TaPt2Ag (I4/mmm) was studied in HSE06 hybrid DFT, where its volume equals 15.8 Å³/atom.
La(i) in TmLaO3 (No. 62) (at the chemical potential limit most favorable to the defect) was studied in r2SCAN with HSE06 band edges (remark: further charges may be stable), where its formation energy with Fermi level at valence band top (charge -3) equals 22.82 eV.
Within r2SCAN meta-GGA, In5RuHf (No. 123) is found to have a colour CIELAB (L*) of 74, a colour CIELAB (a*) of 2, a colour CIELAB (b*) of -4 and a colour CIELAB (C*) of 4.
ZnOHF (No. 62) (temperature: 300 K) was studied in r2SCAN meta-GGA, where its lattice thermal conductivity equals 4.1 W/(m K), its isotopically pure lattice thermal conductivity equals 4.1 W/(m K), its lattice thermal conductivity in 100 nm grains equals 3.2 W/(m K), its lattice thermal diffusivity equals 1.3 mm²/s and its isochoric heat capacity equals 3.11 MJ/(m³ K).